DFT results

V2Mn (I4/mmm, tetragonal) by HSE06 hybrid DFT => unit cell volume (6 atoms) 71.73 Å³
Mg2Cd3TeS4 (P2_1, monoclinic) by r2SCAN meta-GGA => unit cell volume (20 atoms) 519.6 Å³, volume per atom 25.98 Å³
Cs6AuSbTe (Imm2, orthorhombic) by r2SCAN+rVV10 => unit cell volume (18 atoms) 1009 Å³, volume per atom 56.07 Å³
corundum-type Mg4Ta2O9 by r2SCAN meta-GGA => unit cell volume (Z = 2) 321.9 Å³, volume per atom 10.73 Å³
SrPb2SnTe4 (P2/m) by DFT (PBEsol) => unit cell volume 269.6 Å³, number of formula units Z 1
Al4Se3S (P3m1, trigonal) by PBE+D3(BJ) => unit cell volume 190.4 Å³, number of formula units Z 1
K2Sn4SeS7 (P1, triclinic) by DFT (PBEsol) => unit cell volume 407.0 Å³, number of atoms in the cell 14, volume per atom 29.07 Å³
cubic antiperovskite potassium auride oxide by DFT (PBE) => unit cell volume 150.3 Å³, number of formula units Z 1, volume per atom 30.06 Å³
MgMnNi4 (F-43m) by r2SCAN meta-GGA => unit cell volume 297.6 Å³, number of formula units Z 4
Fr4Sn2S5 (P-1, triclinic) by r2SCAN meta-GGA => unit cell volume (Z = 2) 908.2 Å³
TiWO4 (C2/m) by DFT (PBEsol) => unit cell volume 292.2 Å³, number of atoms in the cell 24, volume per atom 12.18 Å³
ThAlSi2 (P-3m1, trigonal) by r2SCAN meta-GGA => unit cell volume (8 atoms) 166.8 Å³
SrLaBiZrO6 (R3, rhombohedral) by HSE06 hybrid DFT => unit cell volume (hexagonal axes) 480.4 Å³, number of atoms in the cell 30
Cu2TiCl6 (P-1, triclinic) by r2SCAN+rVV10 => unit cell volume (9 atoms) 188.4 Å³
W4SeTe7 (P3m1, trigonal) by rev-vdW-DF2 => unit cell volume (12 atoms) 297.8 Å³
zinc thiogallate (P-42m, tetragonal) by r2SCAN+rVV10 => unit cell volume (Z = 1) 142.7 Å³, volume per atom 20.39 Å³
Ga4Te2SeS (Pm, monoclinic) by HSE06+D3 => unit cell volume (8 atoms) 218.8 Å³, volume per atom 27.35 Å³
CuIrNiAl (Pmmm, orthorhombic) by PET-OMat-S (machine-learned potential) => unit cell volume (4 atoms) 50.53 Å³
Ti2AlRuN4 (P-6m2) by PET-OMat-S (machine-learned potential) => unit cell volume 77.43 Å³, number of atoms in the cell 8
SnSi2 (Imm2, orthorhombic) by r2SCAN meta-GGA => unit cell volume 294.7 Å³, number of formula units Z 4, volume per atom 24.56 Å³
CsCl-type ScPt by rev-vdW-DF2 => unit cell volume (2 atoms) 35.37 Å³
MgZrNi2 (P4/mmm, tetragonal) by r2SCAN meta-GGA => unit cell volume (4 atoms) 62.00 Å³
Ga4B2PSb5 (P3m1, trigonal) by DFT-LDA => unit cell volume (12 atoms) 274.2 Å³
L10 PtFe by DFT (PBEsol) => unit cell volume 27.16 Å³, number of atoms in the cell 2, volume per atom 13.58 Å³
SrGaSi (P-6m2, hexagonal) by r2SCAN+rVV10 => unit cell volume 70.74 Å³, number of formula units Z 1
Ba2AuSbO3 (P3m1, trigonal) by r2SCAN+rVV10 => unit cell volume (Z = 1) 186.3 Å³, volume per atom 26.61 Å³
thallium indium disulfide-III by r2SCAN meta-GGA => unit cell volume 193.3 Å³, number of formula units Z 2
Sr4NiPdCu2 (Pm, monoclinic) by r2SCAN meta-GGA => unit cell volume (Z = 1) 249.0 Å³
PtCu (Pm-3m) by DFT (PBE) => unit cell volume (Z = 1) 27.62 Å³, volume per atom 13.81 Å³
Zn3CuSn3SiP8 (C2, monoclinic) by PET-MAD-S 1.6 (machine-learned potential) => unit cell volume (Z = 2) 682.6 Å³, volume per atom 21.33 Å³
ScTaO4 (P-4m2) by DFT (PBEsol) => unit cell volume (6 atoms) 62.31 Å³, volume per atom 10.38 Å³
Rh5As4P (Pnma, orthorhombic) by r2SCAN+rVV10 => unit cell volume 604.8 Å³, number of atoms in the cell 40